CuZn$_{2}$GaS$_{4}$ in I$\bar{4}$2m was studied in r²SCAN, where its K/G equals 2.19, its compressional wave velocity equals 5.55 km s⁻¹, its sound velocity v$_{T}$ (shear mode) equals 2.96 km s⁻¹, its v$_{m}$ equals 3.30 km s⁻¹, its Debye temperature equals 368 K and its lower limit of lattice thermal conductivity equals 0.89 W m-1 K-1.

Within r²SCAN, CeRh$_{6}$Ge$_{4}$ in P$\bar{6}$m2 (remark: metallic, and in good metals electrons carry most of the heat) is found to have a K/G of 2.32, a compressional wave velocity of 5.42 km s⁻¹, a sound velocity v$_{T}$ (shear mode) of 2.83 km s⁻¹, a v$_{m}$ of 3.17 km s⁻¹, a Debye temperature of 378 K and a lower limit of lattice thermal conductivity of 0.99 W m-1 K-1.

Within r²SCAN, Li$_{2}$TaO$_{3}$ in Immm (remark: metallic, and in good metals electrons carry most of the heat) is found to have a K/G of 1.47, a compressional wave velocity of 6.37 km s⁻¹, a sound velocity v$_{T}$ (shear mode) of 3.81 km s⁻¹, a v$_{m}$ of 4.21 km s⁻¹, a Debye temperature of 601 K and a lower limit of lattice thermal conductivity of 1.8 W m-1 K-1.

CoSeO4·5H2O in P-1, triclinic was studied in r²SCAN+U+rVV10, where its K/G equals 2.26, its compressional wave velocity equals 4.85 km s⁻¹, its sound velocity v$_{T}$ (shear mode) equals 2.56 km s⁻¹, its v$_{m}$ equals 2.86 km s⁻¹, its Debye temperature equals 413 K and its lower limit of lattice thermal conductivity equals 1.3 W m-1 K-1.

ScTaO4 in Pnc2 was studied in r²SCAN, where its K/G equals 2.34, its compressional wave velocity equals 6.51 km s⁻¹, its sound velocity v$_{T}$ (shear mode) equals 3.39 km s⁻¹, its v$_{m}$ equals 3.80 km s⁻¹, its Debye temperature equals 499 K and its lower limit of lattice thermal conductivity equals 1.4 W m-1 K-1.

TiMnIrAl in I$\bar{4}$m2 was studied in r²SCAN, where its K/G equals 2.39, its compressional wave velocity equals 5.25 km s⁻¹, its sound velocity v$_{T}$ (shear mode) equals 2.72 km s⁻¹, its v$_{m}$ equals 3.04 km s⁻¹, its Debye temperature equals 373 K and its lower limit of lattice thermal conductivity equals 1.0 W m-1 K-1.

NiMgCaF6 in P-31c was studied in r²SCAN+U, where its K/G equals 2.29, its compressional wave velocity equals 6.21 km s⁻¹, its sound velocity v$_{T}$ (shear mode) equals 3.26 km s⁻¹, its v$_{m}$ equals 3.65 km s⁻¹, its Debye temperature equals 467 K and its lower limit of lattice thermal conductivity equals 1.3 W m-1 K-1.

BiCoO$_{3}$ in Pnma was studied in r²SCAN+U, where its K/G equals 2.39, its compressional wave velocity equals 5.36 km s⁻¹, its sound velocity v$_{T}$ (shear mode) equals 2.78 km s⁻¹, its v$_{m}$ equals 3.11 km s⁻¹, its Debye temperature equals 407 K and its lower limit of lattice thermal conductivity equals 1.2 W m-1 K-1.

Ba$_{2}$Mn$_{2}$S$_{5}$ in C2/m was studied in r²SCAN, where its K/G equals 1.87, its compressional wave velocity equals 4.46 km s⁻¹, its sound velocity v$_{T}$ (shear mode) equals 2.49 km s⁻¹, its v$_{m}$ equals 2.78 km s⁻¹, its Debye temperature equals 285 K and its lower limit of lattice thermal conductivity equals 0.63 W m-1 K-1.

Sr$_{2}$Y$_{3}$Sn$_{4}$ in P2$_{1}$/c was studied in r²SCAN (remark: metallic, and in good metals electrons carry most of the heat), where its K/G equals 1.49, its compressional wave velocity equals 4.25 km s⁻¹, its sound velocity v$_{T}$ (shear mode) equals 2.53 km s⁻¹, its v$_{m}$ equals 2.80 km s⁻¹, its Debye temperature equals 265 K and its lower limit of lattice thermal conductivity equals 0.53 W m-1 K-1.

Within r²SCAN, AgInS$_{2}$ in Pna2$_{1}$ is found to have a K/G of 3.89, a compressional wave velocity of 4.02 km s⁻¹, a sound velocity v$_{T}$ (shear mode) of 1.76 km s⁻¹, a v$_{m}$ of 1.99 km s⁻¹, a Debye temperature of 203 K and a lower limit of lattice thermal conductivity of 0.50 W m-1 K-1. Measurements on AgInS2 (chalcopyrite, I-42d) find a Debye temperature of 201 K.

LaCrTeO6 in P-31c was studied in r²SCAN+U, where its K/G equals 2.46, its compressional wave velocity equals 6.30 km s⁻¹, its sound velocity v$_{T}$ (shear mode) equals 3.23 km s⁻¹, its v$_{m}$ equals 3.62 km s⁻¹, its Debye temperature equals 454 K and its lower limit of lattice thermal conductivity equals 1.3 W m-1 K-1.

Sc4Mg3In2 in P-3m1 was studied in r²SCAN (remark: metallic, and in good metals electrons carry most of the heat), where its K/G equals 1.49, its compressional wave velocity equals 5.40 km s⁻¹, its sound velocity v$_{T}$ (shear mode) equals 3.21 km s⁻¹, its v$_{m}$ equals 3.56 km s⁻¹, its Debye temperature equals 373 K and its lower limit of lattice thermal conductivity equals 0.82 W m-1 K-1.

Y12Co6Cu in Im-3 was studied in r²SCAN (remark: metallic, and in good metals electrons carry most of the heat), where its K/G equals 2.02, its compressional wave velocity equals 3.89 km s⁻¹, its sound velocity v$_{T}$ (shear mode) equals 2.12 km s⁻¹, its v$_{m}$ equals 2.37 km s⁻¹, its Debye temperature equals 246 K and its lower limit of lattice thermal conductivity equals 0.55 W m-1 K-1.

Within r²SCAN, W2Ni3Si in P63/mmc (remark: metallic, and in good metals electrons carry most of the heat) is found to have a K/G of 1.80, a compressional wave velocity of 6.17 km s⁻¹, a sound velocity v$_{T}$ (shear mode) of 3.49 km s⁻¹, a v$_{m}$ of 3.88 km s⁻¹, a Debye temperature of 504 K and a lower limit of lattice thermal conductivity of 1.4 W m-1 K-1.

Within r²SCAN, MgPd7Te2 in I4/mmm (remark: metallic, and in good metals electrons carry most of the heat) is found to have a K/G of 3.44, a compressional wave velocity of 4.31 km s⁻¹, a sound velocity v$_{T}$ (shear mode) of 1.97 km s⁻¹, a v$_{m}$ of 2.22 km s⁻¹, a Debye temperature of 253 K and a lower limit of lattice thermal conductivity of 0.67 W m-1 K-1.

Within r²SCAN, FeCoRhPt in I$\bar{4}$m2 (remark: metallic, and in good metals electrons carry most of the heat) is found to have a K/G of 2.31, a compressional wave velocity of 5.07 km s⁻¹, a sound velocity v$_{T}$ (shear mode) of 2.66 km s⁻¹, a v$_{m}$ of 2.97 km s⁻¹, a Debye temperature of 373 K and a lower limit of lattice thermal conductivity of 1.0 W m-1 K-1.

Hf3Zr in Imm2 was studied in r²SCAN (remark: metallic, and in good metals electrons carry most of the heat), where its K/G equals 1.88, its compressional wave velocity equals 3.98 km s⁻¹, its sound velocity v$_{T}$ (shear mode) equals 2.22 km s⁻¹, its v$_{m}$ equals 2.47 km s⁻¹, its Debye temperature equals 260 K and its lower limit of lattice thermal conductivity equals 0.59 W m-1 K-1.

Within r²SCAN, Y$_{3}$Ni$_{4}$ in Immm (remark: metallic, and in good metals electrons carry most of the heat) is found to have a K/G of 3.01, a compressional wave velocity of 4.55 km s⁻¹, a sound velocity v$_{T}$ (shear mode) of 2.18 km s⁻¹, a v$_{m}$ of 2.46 km s⁻¹, a Debye temperature of 275 K and a lower limit of lattice thermal conductivity of 0.70 W m-1 K-1.

Within r²SCAN, Y$_{2}$RhGa$_{2}$ in C2/m (remark: metallic, and in good metals electrons carry most of the heat) is found to have a K/G of 2.09, a compressional wave velocity of 4.67 km s⁻¹, a sound velocity v$_{T}$ (shear mode) of 2.53 km s⁻¹, a v$_{m}$ of 2.82 km s⁻¹, a Debye temperature of 304 K and a lower limit of lattice thermal conductivity of 0.71 W m-1 K-1.

Tb$_{3}$Mn$_{2}$C$_{6}$ in P6$_{3}$/m was studied in r²SCAN (remark: metallic, and in good metals electrons carry most of the heat), where its K/G equals 2.15, its compressional wave velocity equals 5.47 km s⁻¹, its sound velocity v$_{T}$ (shear mode) equals 2.93 km s⁻¹, its v$_{m}$ equals 3.28 km s⁻¹, its Debye temperature equals 415 K and its lower limit of lattice thermal conductivity equals 1.1 W m-1 K-1.

C6H11NO in C2/c was studied in r²SCAN+rVV10, where its K/G equals 3.42, its compressional wave velocity equals 3.60 km s⁻¹, its sound velocity v$_{T}$ (shear mode) equals 1.65 km s⁻¹, its v$_{m}$ equals 1.86 km s⁻¹, its Debye temperature equals 276 K and its lower limit of lattice thermal conductivity equals 0.96 W m-1 K-1.

Within r²SCAN, CsRb$_{2}$PuF$_{6}$ in P2$_{1}$/c is found to have a K/G of 2.87, a compressional wave velocity of 2.76 km s⁻¹, a sound velocity v$_{T}$ (shear mode) of 1.34 km s⁻¹, a v$_{m}$ of 1.51 km s⁻¹, a Debye temperature of 158 K and a lower limit of lattice thermal conductivity of 0.37 W m-1 K-1.

Sn$_{3}$PSe$_{2}$ in I4/mmm was studied in r²SCAN+rVV10 (remark: metallic, and in good metals electrons carry most of the heat), where its K/G equals 2.23, its compressional wave velocity equals 3.89 km s⁻¹, its sound velocity v$_{T}$ (shear mode) equals 2.06 km s⁻¹, its v$_{m}$ equals 2.30 km s⁻¹, its Debye temperature equals 235 K and its lower limit of lattice thermal conductivity equals 0.52 W m-1 K-1.